First-principles data

- C19H13BF2N2O2 (Cc): r2SCAN+rVV10 electrons per atom (filled shells, C 2p) 2.7, band centre from the valence band top (filled shells, C 2p) -5.08 eV, electrons per atom (filled shells, H 1s) 0.7, band centre from the valence band top (filled shells, H 1s) -6.02 eV, electrons per atom (filled shells, B 2p) 1.0, band centre from the valence band top (filled shells, B 2p) -7.45 eV
- PtCdPb2O6 (Cmmm): r²SCAN electrons per atom (filled shells, Pb 6s) 1.1, band centre from the Fermi level (filled shells, Pb 6s) -8.07 eV, electrons per atom (filled shells, Pb 6p) 0.9, band centre from the Fermi level (filled shells, Pb 6p) -4.77 eV, electrons per atom (filled shells, Cd 4d) 9.9, band centre from the Fermi level (filled shells, Cd 4d) -7.56 eV
- In5Cr2Ti4 (P2/m): r²SCAN electrons per atom (filled shells, Ti 3d) 2.9, band centre from the Fermi level (filled shells, Ti 3d) -1.48 eV, electrons per atom (filled shells, Cr 3d) 5.0, band centre from the Fermi level (filled shells, Cr 3d) -1.96 eV, electrons per atom (filled shells, In 5s) 1.1, band centre from the Fermi level (filled shells, In 5s) -5.90 eV
- NbKFr2Te4 (I-42m): r2SCAN+rVV10 electrons per atom (filled shells, K 3p) 6.0, band centre from the valence band top (filled shells, K 3p) -13.68 eV, electrons per atom (filled shells, Nb 4d) 4.0, band centre from the valence band top (filled shells, Nb 4d) -1.69 eV, electrons per atom (filled shells, Te 5s) 1.8, band centre from the valence band top (filled shells, Te 5s) -9.80 eV
- Al2GaSc5 (I4/mcm): r²SCAN electrons per atom (filled shells, Al 3p) 2.6, band centre from the Fermi level (filled shells, Al 3p) -1.89 eV
- SrAg2In2 (Pnma): r²SCAN electrons per atom (filled shells, Ag 4d) 9.8, band centre from the Fermi level (filled shells, Ag 4d) -5.10 eV, electrons per atom (filled shells, In 5s) 1.4, band centre from the Fermi level (filled shells, In 5s) -5.45 eV, electrons per atom (filled shells, In 5p) 2.6, band centre from the Fermi level (filled shells, In 5p) -2.34 eV
- C9H12N2O (P21): r2SCAN+rVV10 electrons per atom (filled shells, N 2p) 3.8, band centre from the valence band top (filled shells, N 2p) -5.56 eV
- Bi2Cs8S (Immm): r2SCAN+rVV10 electrons per atom (filled shells, S 3p) 5.4, band centre from the valence band top (filled shells, S 3p) -1.91 eV
- UGaSr2O6 (P21/c): r2SCAN+U electrons per atom (filled shells, Ga 4s) 0.6, band centre from the valence band top (filled shells, Ga 4s) -6.80 eV, electrons per atom (filled shells, Ga 4p) 0.8, band centre from the valence band top (filled shells, Ga 4p) -4.44 eV, electrons per atom (filled shells, U 6d) 1.7, band centre from the valence band top (filled shells, U 6d) -3.92 eV
- Pd2BaSi4 (I4/mmm): r²SCAN electrons per atom (filled shells, Ba 5p) 6.0, band centre from the Fermi level (filled shells, Ba 5p) -13.45 eV, electrons per atom (filled shells, Pd 4d) 9.3, band centre from the Fermi level (filled shells, Pd 4d) -4.04 eV, electrons per atom (filled shells, Si 3p) 2.9, band centre from the Fermi level (filled shells, Si 3p) -3.27 eV
- AlMnBiO5 (Pbam): r2SCAN+U electrons per atom (filled shells, Bi 6s) 1.8, band centre from the valence band top (filled shells, Bi 6s) -8.29 eV, electrons per atom (filled shells, Bi 6p) 1.2, band centre from the valence band top (filled shells, Bi 6p) -4.53 eV, electrons per atom (filled shells, Mn 3d) 4.8, band centre from the valence band top (filled shells, Mn 3d) -4.89 eV
- AlPdY2 (Fm-3m): r²SCAN electrons per atom (filled shells, Y 4d) 2.0, band centre from the Fermi level (filled shells, Y 4d) -2.12 eV, electrons per atom (filled shells, Pd 4d) 9.3, band centre from the Fermi level (filled shells, Pd 4d) -3.12 eV, electrons per atom (filled shells, Al 3p) 2.5, band centre from the Fermi level (filled shells, Al 3p) -1.81 eV
- BaCa2Ag9 (R-3m): r²SCAN electrons per atom (filled shells, Ba 5p) 6.0, band centre from the Fermi level (filled shells, Ba 5p) -14.06 eV, electrons per atom (filled shells, Ag 4d) 9.9, band centre from the Fermi level (filled shells, Ag 4d) -4.90 eV
- BaY2Zn6 (P6/mmm): r²SCAN electrons per atom (filled shells, Ba 5p) 6.0, band centre from the Fermi level (filled shells, Ba 5p) -13.45 eV, electrons per atom (filled shells, Y 4d) 2.6, band centre from the Fermi level (filled shells, Y 4d) -1.81 eV, electrons per atom (filled shells, Zn 3d) 10, band centre from the Fermi level (filled shells, Zn 3d) -7.29 eV
- Fe4TiP2 (P42/mnm): r²SCAN electrons per atom (filled shells, Ti 3d) 3.0, band centre from the Fermi level (filled shells, Ti 3d) -2.16 eV, electrons per atom (filled shells, Fe 3d) 6.8, band centre from the Fermi level (filled shells, Fe 3d) -2.74 eV, electrons per atom (filled shells, P 3p) 3.9, band centre from the Fermi level (filled shells, P 3p) -5.37 eV
- Sc2V2O7 (C2/m): r2SCAN+U electrons per atom (filled shells, Sc 3d) 1.1, band centre from the valence band top (filled shells, Sc 3d) -4.90 eV, electrons per atom (filled shells, V 3d) 3.0, band centre from the valence band top (filled shells, V 3d) -4.12 eV, electrons per atom (filled shells, O 2p) 4.9, band centre from the valence band top (filled shells, O 2p) -4.52 eV